- orthorhombic SrSnO3 [Imma, no. 74], Sr antisite on the Sn site, at the chemical potential limit most favorable to the defect: r2SCAN with HSE06 band edges (remark: further charges may be stable; The perfect crystal gains by a distortion that a defect or a carrier set off in another calculation, so it is probably unstable at 0 K, and these numbers are for the undistorted form) defect formation energy at mid-gap 3.51 eV
- Y2BiO2(103) [I4/mmm]/BaPd(010) [Cmcm] junction: r2SCAN+rVV10 ideal work of separation (W_sep) 0.896 J m⁻², minimum atom–atom distance between film and substrate 2.58 angstrom, contact potential 1.86 eV
- 3R-MoTe2 [R3m]: r2SCAN+rVV10 first moment of the normalized molybdenum partial phonon density of states 206 1/cm, first moment of the normalized tellurium partial phonon density of states 135 1/cm
- orthorhombic Ca4Pt3Ag [Pmm2, no. 25]: r2SCAN meta-GGA ρλ along the worst axis 39.2 ×10⁻¹⁶ Ω m²
- monoclinic Cu(BF4)2 [C2/m, no. 12]: r2SCAN+U+rVV10 absolute value of eQV_zz/h at the boron nucleus 0.875 MHz, highest NQR transition frequency for B 0.473 MHz
- triclinic La3MgIr [P-1, no. 2], 193Ir Mössbauer spectroscopy: r2SCAN meta-GGA Ir Mössbauer shift δ (w.r.t. Ir metal) 2.96 mm/s
- trigonal BaCaAl4O8 [P-31m, no. 162]: r2SCAN meta-GGA ratio of bulk to shear moduli (K/G) 1.86, longitudinal sound velocity 7.12 km/s, v_t 3.99 km/s, mean acoustic wave velocity 4.44 km/s, Debye temperature T_D 565 K, minimum lattice thermal conductivity κ_min 1.5 W m⁻¹ K⁻¹
- SrCd2Sb2 [P-3m1], holes: r2SCAN + SOC (remark: The undoped crystal's own electrons and holes change the coefficient by 10 μV/K or more up to 10¹⁸ per cm³ at 300 K, up to 10¹⁹ at 600 K and up to 10¹⁹ at 900 K, and the second set's often at heavier doping and lower temperature too. Those values, of which some even have their sign reversed, hang on the gap, and on giving electrons and holes the same relaxation time. r2SCAN usually makes a gap too narrow. HSE06 gives these bands a gap of 0.40 eV) (S²σ/τ)_max at T = 300 K 4.6 ×10¹⁰ W/(m K² s), (S²σ/τ)_max at T = 600 K 13 ×10¹⁰ W/(m K² s), (S²σ/τ)_max at T = 900 K 23 ×10¹⁰ W/(m K² s)
- monoclinic Ga2Si2O7 [P2_1/c, no. 14], 600 K: r2SCAN meta-GGA ω at 50% κ_ph accumulation (100 nm grains) 85 1/cm, ω at 90% κ_ph accumulation (100 nm grains) 321 1/cm
- NaScSi2O6 pyroxene: r2SCAN meta-GGA conduction-band effective mass 6.10 mₑ
- monoclinic GeNb2Te4 [P2_1/c, no. 14]: HSE06 hybrid DFT theoretical smallest direct gap 0.48 eV, theoretical band gap with SOC 0.22 eV, theoretical SOC-corrected minimum direct gap 0.45 eV
- monoclinic Tl2U3OsO12 [Cm, no. 8]: r2SCAN meta-GGA ΔE_f -2.48 eV atom⁻¹
- orthorhombic Er2RhSi3 [Fmmm, no. 69]: r2SCAN+rVV10 (remark: 4f moments left out) magnetic moment 0.00 μ_B/atom
- hexagonal Zr2Co3Al [P6_3/mmc, no. 194]: r2SCAN + SOC orbital moment μ_L of Co for b-axis magnetisation 0.055 μ_B, Zr orbital moment for magnetization along the c axis -0.005 μ_B, Co orbital moment for magnetization along the c axis 0.056 μ_B
- tetragonal Cs4RhO4 (100) [I4/m, no. 87], 12.9 Å thick layer: r2SCAN meta-GGA (remark: not the ground state) surface electron affinity χ 0.99 eV
- tetragonal BeCdSi2P4 [I-4, no. 82]: r2SCAN meta-GGA ΔE_f -0.32 eV atom⁻¹
- enargite-type Cu3PS4, p-type transport: HSE06 + SOC thermoelectric power at 300 K and a carrier density of 1e+18 cm⁻³ 524 μV/K, thermoelectric power at 300 K and a carrier density of 1e+19 cm⁻³ 329 μV/K, thermoelectric power at 300 K and a carrier density of 1e+20 cm⁻³ 162 μV/K, thermoelectric power at 300 K and a carrier density of 1e+21 cm⁻³ 68 μV/K
- LuAu3, thin (100)-oriented layer, ~7 Å thick, outermost Au replaced by Ag: r2SCAN meta-GGA density of electronic states g(E) within roughly 0.2 eV on either side of the Fermi level 0.352 states/eV per atom
- Tl(0001) on CaCO3(10−14) (calcite structure): r2SCAN+rVV10 (remark: this method failed a lab check: a work of adhesion's change between two substrates) separation work 0.34 J m⁻², adhesion energy W_ad (capped at twice the metal's surface energy) 0.34 J m⁻², wetting angle 106 deg
- monoclinic CaLaAgSe3 [P2_1/m, no. 11]: HSE06 hybrid DFT theoretical energy gap 1.57 eV
- LiCaPb [P-6m2]: r2SCAN meta-GGA reflectivity at 450 nm 55 %, reflectivity at 550 nm 51 %, reflectivity at 633 nm 46 %, reflectivity at 650 nm 46 %
- monoclinic AgAu2Zn2 [C2/m, no. 12]: r2SCAN meta-GGA ρλ along the worst axis 12.5 ×10⁻¹⁶ Ω m²
- hexagonal TiRhZn6 [P-6m2, no. 187]: r2SCAN meta-GGA bulk modulus 129 GPa
- monoclinic Al2V4O9 [C2/c, no. 15]: r2SCAN+U average Bader charge of Al 2.59 e, average Bader charge of V 1.94 e, average Bader charge of O -1.44 e